Calculations on NaFeP₂O₈ (P1̄) with r²SCAN+U yield an E_form of -2.07 eV per atom.
Calculations on ScTiCo₂Si₂ (P2₁/m) with r²SCAN yield an energy above the lowest-energy combination of other phases of 14 meV per atom and a density of states at the Fermi energy of 0.30 per eV per atom.
Calculations on La₅Bi₄As (Immm) with r²SCAN yield an E_form of -1.41 eV per atom.
With r²SCAN+rVV10, we obtain for SrGa₂Te₄ (I4/m) an E_form of -0.79 eV per atom.
Calculations on a neutral vacancy on the Zn sublattice (site 1 of 7) in CdZn₇SeTe₇ (P1) (32-atom cell) with HSE06 yield a calculated largest eigenvalue gap in the neighborhood of the Fermi level of 1.696 eV and a calculated ε(lowest unoccupied) − ε(highest occupied) of 0.000 eV.
With r²SCAN+rVV10, we obtain for Cs₄AuBrF₂ (I4/mmm) an energy above the ground-state hull of 111 meV per atom, a cohesive energy of the solid of 3.22 eV per atom, a volumetric mass density of 4.70 g cm⁻³ and a formation enthalpy with spin-orbit coupling of -1.928 eV per atom.
Calculations on a Fe dopant on a Ge site in Ba₂GeS₄ (Pnma) with r²SCAN+rVV10 with HSE06 band edges (remark: The perfect crystal gains by a distortion that a defect or a carrier set off in another calculation, so it is probably unstable at 0 K, and these numbers are for the undistorted form) yield a zero-phonon line for electron capture in charge state 0 of 2.17 eV, an E_rel (e⁻ capture at q = 0) of 0.53 eV, an avg. phonon energy (e⁻ capture at q = 0) of 36 meV, a S (Huang–Rhys, lower bound) for e⁻ capture at q = 0 of 14.8, a classical barrier for electron capture by multiphonon emission at a center of charge 0 of 1.26 eV and a free-to-bound emission peak (radiative electron capture, initial q = 0) of 1.64 eV.
With r²SCAN+rVV10, we obtain for RbSm₂CuSe₄ (Cmcm) (remark: 4f levels left out) an energy above the ground-state hull of 0.0 meV per atom and a volumetric mass density of 5.90 g cm⁻³.
Calculations on hole-type charge carriers in DyPdSb (P6₃mc) with r²SCAN+SOC (remark: The undoped crystal's own electrons and holes change the coefficient by 10 μV/K or more up to 10²⁰ per cm³ at 300 K, up to 10²⁰ at 600 K and up to 10²⁰ at 900 K, and the second set's often at heavier doping and lower temperature too. Those values, of which some even have their sign reversed, hang on the overlap, and on giving electrons and holes the same relaxation time. In the DFT code and without spin-orbit coupling, HSE06 gives these bands no gap) yield a Seebeck coefficient at 600 K and a carrier concentration of 1e+18 cm⁻³ of -9 uV/K, a Seebeck coefficient at 600 K and a carrier concentration of 1e+19 cm⁻³ of -7 uV/K, a Seebeck coefficient at 600 K and a carrier concentration of 1e+20 cm⁻³ of 11 uV/K and a Seebeck coefficient at 600 K and a carrier concentration of 1e+21 cm⁻³ of 33 uV/K.
Calculations on palladium(II) bromide (C2/c) with r²SCAN+rVV10 yield a Pugh's ratio B/G of 2.31, a longitudinal sound velocity of 2.17 km s⁻¹, a v_t of 1.13 km s⁻¹, a Debye sound velocity v_D of 1.27 km s⁻¹, a Debye temperature T_D of 126 K and a minimum lattice thermal conductivity of 0.28 W m⁻¹ K⁻¹.
With r²SCAN+rVV10, we obtain for a random alloy of La2Sb0.5Bi0.5 (I4/mmm) an average lanthanum–antimony nearest-neighbour (NN) separation of 3.39 Å and an average lanthanum–bismuth nearest-neighbour (NN) separation of 3.42 Å.
Calculations on the (101̄1) Ca₇GaRu₁₆O₄₈ surface (P3̄1m) with r²SCAN yield a specific surface energy of 0.90 J/m2.